Computed values

Crystal  Space group  Method  Result
LaSnPb2  P4/mmm  DFT-PBEsol  unit cell volume (Z = 1) 112.6 Å³; volume per atom 28.14 Å³
Li2BeSiS4  Pc  DFT-r2SCAN  unit cell volume 286.4 Å³; number of atoms in the cell 16; volume per atom 17.90 Å³